{"compound": "orthorhombic Mg3Au2Al", "space_group": "Immm", "method": "r2SCAN", "enthalpy of formation [eV per atom]": -0.43}